With r2SCAN meta-GGA, we obtain for hexagonal Ca-Pt-Cu compound Ca2Pt3Cu in P6_3/mmc, #194 a hull distance of 25 meV/atom, a cohesion energy of 5.05 eV per atom, a N(EF) of 0.44 per eV per atom, a γ_band of 6.24 mJ/(mol K²), a ρ of 11.14 g cm⁻³ and a SOC-corrected formation energy of -0.843 eV per atom.

Calculations on Zr2CSe in R3m with r2SCAN meta-GGA yield a hull distance of 22 meV/atom, a cohesion energy of 6.75 eV per atom, a N(EF) of 0.11 per eV per atom, a γ_band of 1.04 mJ/(mol K²) and a ρ of 6.89 g cm⁻³.

With r2SCAN meta-GGA, we obtain for orthorhombic protactinium iron silicide PaFeSi2 in Pnma, #62 a hull distance of 0.0 meV/atom, a cohesion energy of 5.64 eV per atom, a N(EF) of 0.69 per eV per atom, a γ_band of 6.48 mJ/(mol K²), a ρ of 8.85 g cm⁻³ and a SOC-corrected formation energy of -0.566 eV per atom.

With r2SCAN meta-GGA, we obtain for Mg17IrAl11 in Cm a hull distance of 24 meV/atom, a cohesion energy of 2.70 eV per atom, a N(EF) of 0.32 per eV per atom, a γ_band of 22.0 mJ/(mol K²), a ρ of 2.69 g cm⁻³ and a SOC-corrected formation energy of -0.089 eV per atom.

With r2SCAN meta-GGA, we obtain for orthorhombic Zn-Al compound Zn5Al in Cmmm, #65 a hull distance of 37 meV/atom, a cohesion energy of 1.79 eV per atom, a N(EF) of 0.30 per eV per atom, a γ_band of 4.26 mJ/(mol K²) and a ρ of 6.66 g cm⁻³.

Calculations on Sc4Ru5In in P4/mmm with r2SCAN meta-GGA yield a hull distance of 56 meV/atom, a cohesion energy of 5.45 eV per atom, a N(EF) of 0.82 per eV per atom, a γ_band of 19.4 mJ/(mol K²) and a ρ of 8.13 g cm⁻³.

Calculations on hexagonal vanadium gold aluminum carbide V4AuAlC2 in P-6m2, #187 with r2SCAN meta-GGA yield a hull distance of 22 meV/atom, a cohesion energy of 5.63 eV per atom, a N(EF) of 0.48 per eV per atom, a γ_band of 9.04 mJ/(mol K²), a ρ of 7.74 g cm⁻³ and a SOC-corrected formation energy of -0.524 eV per atom.

With r2SCAN meta-GGA, we obtain for orthorhombic strontium platinum arsenide SrPt5As2 in Immm, #71 a hull distance of 118 meV/atom, a cohesion energy of 5.03 eV per atom, a N(EF) of 0.67 per eV per atom, a γ_band of 12.64 mJ/(mol K²), a ρ of 13.9 g cm⁻³ and a SOC-corrected formation energy of -0.506 eV per atom.

With r2SCAN meta-GGA, we obtain for YPt3O6 in Cmmm a hull distance of 107 meV/atom, a cohesion energy of 5.20 eV per atom, a N(EF) of 0.29 per eV per atom, a γ_band of 6.7 mJ/(mol K²), a ρ of 10.41 g cm⁻³ and a SOC-corrected formation energy of -1.390 eV per atom.

With r2SCAN meta-GGA, we obtain for Hf3Ti3GeSi2 in P-62m a hull distance of 23 meV/atom, a cohesion energy of 5.92 eV per atom, a N(EF) of 0.46 per eV per atom, a γ_band of 9.63 mJ/(mol K²), a ρ of 8.62 g cm⁻³ and a SOC-corrected formation energy of -0.768 eV per atom.

With r2SCAN meta-GGA, we obtain for rhombohedral Sc-Ru-Ga-Sn compound Sc4Ru2GaSn in R-3m, #166 a hull distance of 93 meV/atom, a cohesion energy of 4.95 eV per atom, a N(EF) of 0.46 per eV per atom, a γ_band of 8.64 mJ/(mol K²), a ρ of 6.51 g cm⁻³ and a SOC-corrected formation energy of -0.602 eV per atom.

With r2SCAN meta-GGA, we obtain for monoclinic Rh-Pt-Zn compound RhPtZn in Cm, #8 a hull distance of 78 meV/atom, a cohesion energy of 4.54 eV per atom, a N(EF) of 0.52 per eV per atom, a γ_band of 3.69 mJ/(mol K²), a ρ of 14.21 g cm⁻³ and a SOC-corrected formation energy of -0.333 eV per atom.